{"formula": "Cd8S3SeTe4", "sg": "P3m1, #156", "xc": "DFT (r2SCAN)", "hole conductivity effective mass (directional harmonic mean) [mₑ]": 0.257}
{"formula": "non-crystalline Te0.3333O0.6667", "case": "vanadium substituting for Te", "xc": "hybrid DFT (HSE06)", "remark": "this method failed its lab check; a learned potential made the glass", "standard deviation of the (+1/0) charge transition level above the VBM across sites [eV]": 0.47, "standard deviation of the (0/-1) charge transition level above the VBM across sites [eV]": 0.25}
{"formula": "Sc4AlInSi4", "sg": "P4/m, #83", "case": "+6.75% [110]/[001] shear strain", "xc": "DFT (PBEsol)", "reflectance (589 nm) [%]": 52.96, "index of refraction n for 589 nm light": 4.014, "absorption index k at 589 nm": 2.999, "index of refraction n for 193 nm light": 1.462, "absorption index k at 193 nm": 2.658}
{"formula": "1L-InSe/1L-WS2", "xc": "r2SCAN+rVV10 with HSE06 band edges", "conduction band step from WS2 to InSe [eV]": -0.235}